Calculated properties

Formula, Space group, Method, Result
NbTi2Se6, R-3, r2SCAN+D3(BJ)-ATM, "conventional cell volume (hexagonal axes, 27 atoms) 596.2 Å³"
tetragonal Mg2La2Sb2O, No. 139, r²SCAN, unit cell volume 328.6 Å³; number of atoms in the cell 14
Ag2PbO2, C2/c, r²SCAN, conventional cell volume 353.6 Å³; number of formula units Z 4
tetragonal Ca8AuB5N10, No. 123, r²SCAN, unit cell volume (Z = 1) 361.2 Å³
trigonal AgScTeSe, No. 156, r2SCAN+rVV10, unit cell volume (Z = 1) 94.84 Å³
β-BiI, C2/m, r2SCAN+D3(BJ), cell volume 654.2 Å³; number of atoms in the cell 16; volume per atom 40.89 Å³
ScPdAuZn, F-43m, LAK, cell volume (16 atoms) 280.7 Å³; volume per atom 17.54 Å³
rhombohedral RbNa2ScBr6 (rubidium sodium scandium bromide), No. 146, r2SCAN+rVV10, "volume of the conventional unit cell (hexagonal axes, Z = 3) 945.6 Å³"
Rb2O2, P-62m, r2SCAN+rVV10, cell volume 244.7 Å³; number of atoms in the cell 12
tetragonal Fe24AsS23, No. 99, r²SCAN, cell volume V 939.8 Å³; number of atoms in the cell 48
RbGaGeBr6, P312, MS0, unit cell volume 323.1 Å³; number of atoms in the cell 9
orthorhombic CsKAuAs (cesium potassium gold arsenide), No. 40, SCAN+rVV10, cell volume (Z = 4) 525.9 Å³
monoclinic GdMgRuB6 (gadolinium magnesium ruthenium boride), No. 10, r²SCAN, volume of the conventional unit cell 183.1 Å³; number of formula units Z 2
ZnPdCu2, P4/mmm, GGA-PBEsol, unit cell volume (4 atoms) 50.32 Å³; volume per atom 12.58 Å³
MnNiAl, Imma, r²SCAN, cell volume (12 atoms) 157.9 Å³
tetragonal RbLaTi2O6 (rubidium lanthanum titanium oxide), No. 123, WC, unit cell volume (Z = 1) 120.2 Å³; volume per atom 12.02 Å³